Calculations on HgTe in F-43m with optPBE-vdW yield a conventional cell volume (Z = 4) of 299.5 Å³.
With DFT (PBEsol), we obtain for Ga₄In₃Sb₇ in R3m a conventional cell volume (hexagonal axes, 42 atoms) of 1310 Å³.
Calculations on ScIrPt2 in P4/mmm with DFT (r2SCAN) yield a volume of the unit cell of 61.76 Å³ and a number of atoms in the cell of 4.
With r2SCAN+rVV10, we obtain for K3GdBr3Cl3 in R3 a unit cell volume (hexagonal axes, 30 atoms) of 1035 Å³.
With PBE0-1/3, we obtain for Al₂GaB₂As₅ in R3m a volume of the conventional unit cell (hexagonal axes) of 568.9 Å³ and a number of formula units Z of 3.
With DFT (r2SCAN), we obtain for Ag2Ti4O9 in C2/m a cell volume of 744.6 Å³, a number of formula units Z of 4 and a volume per atom of 12.41 Å³.
Calculations on TiHf₃CN₃ in I4mm with DFT (PBEsol) yield a unit cell volume of 178.8 Å³ and a number of atoms in the cell of 16.
Calculations on GaInAsN in I2₁2₁2₁ with DFT (PBEsol) yield a conventional cell volume of 293.9 Å³ and a number of atoms in the cell of 16.
With PET-MAD-S 1.6 (machine-learned potential), we obtain for KLi2VO4 in I-42m a cell volume V of 198.6 Å³ and a number of atoms in the cell of 16.
Calculations on AuCrS2 in R-3m with DFT (r2SCAN) yield a unit cell volume (hexagonal axes) of 231.4 Å³ and a number of atoms in the cell of 12.
Calculations on CrCsBr₃ in C2/c with r2SCAN+U+rVV10 yield a unit-cell volume (20 atoms) of 630.8 Å³.
Calculations on GeSi₃ in Pmma with GFN1-xTB (tight binding) yield a unit cell volume of 179.9 Å³ and a number of atoms in the cell of 8.
Calculations on CdPoO₃ in Cc with r2SCAN+rVV10 yield a cell volume V of 295.6 Å³ and a number of atoms in the cell of 20.
Calculations on IrMnHf in Imma with DFT (PBEsol) yield a volume of the conventional unit cell of 182.3 Å³ and a number of formula units Z of 4.
With DFT (r2SCAN), we obtain for Nb5Bi in Cmmm a unit-cell volume (Z = 2) of 228.2 Å³.
With revPBE, we obtain for AlN a volume of the unit cell of 43.16 Å³ and a number of atoms in the cell of 4.
With r2SCAN+D4, we obtain for Ir a unit cell volume of 56.40 Å³, a number of atoms in the cell of 4 and a volume per atom of 14.10 Å³.
Calculations on InBiNa₂Te₄ in P2/m with DFT (r2SCAN) yield a unit cell volume of 253.9 Å³, a number of formula units Z of 1 and a volume per atom of 31.73 Å³.
With PET-MAD-S 1.6 (machine-learned potential), we obtain for Bi₂CdZn₃P₂N₈ in P1 a unit cell volume of 204.6 Å³ and a number of formula units Z of 1.
Calculations on InAl(BO3)2 in R-3 with HSEsol yield a volume of the conventional unit cell (hexagonal axes, 30 atoms) of 267.6 Å³ and a volume per atom of 8.920 Å³.
With r2SCAN+rVV10, we obtain for stannite-type SnMgCu₂S₄ a unit cell volume (Z = 2) of 325.9 Å³.
Calculations on PtNiW₂ in Pmmm with hybrid DFT (HSE06) yield a volume of the conventional unit cell (Z = 1) of 56.66 Å³ and a volume per atom of 14.16 Å³.
Calculations on AlMg₂LiSe₄ in I-4 with PET-MAD-S 1.6 (machine-learned potential) yield a conventional cell volume of 394.0 Å³, a number of formula units Z of 2 and a volume per atom of 24.63 Å³.
Calculations on TeSe₂ in P-3m1 with r2SCAN+rVV10 yield a unit-cell volume (3 atoms) of 82.26 Å³.
Calculations on CsCl-type OsZr with PET-MAD-S 1.6 (machine-learned potential) yield a volume of the conventional unit cell of 35.04 Å³ and a number of formula units Z of 1.
Calculations on V₂TiRuO₈ in Imm2 with r2SCAN+D3(BJ)-ATM yield a volume of the conventional unit cell of 241.4 Å³ and a number of atoms in the cell of 24.
With DFT (r2SCAN), we obtain for Au₂RbCs in Fm-3m a unit cell volume of 589.9 Å³, a number of atoms in the cell of 16 and a volume per atom of 36.87 Å³.
Calculations on YGaF6 in Fm-3m with PET-MAD-S 1.6+D3(BJ) (machine-learned potential) yield a unit-cell volume (Z = 4) of 532.8 Å³ and a volume per atom of 16.65 Å³.
With r2SCAN+rVV10, we obtain for K₂BrClF₂ in Cmcm a unit cell volume of 720.7 Å³ and a number of formula units Z of 4.
With SevenNet-0 (machine-learned potential), we obtain for ZrAg₃LiSe₄ in P-43m a unit cell volume (9 atoms) of 245.1 Å³.
Calculations on SnCaS₂ in Pmmn with vdW-DF-cx yield a unit-cell volume of 188.6 Å³ and a number of formula units Z of 2.
With DFT (r2SCAN), we obtain for Ti₆C₅H in C2/m a cell volume V of 244.1 Å³ and a number of atoms in the cell of 24.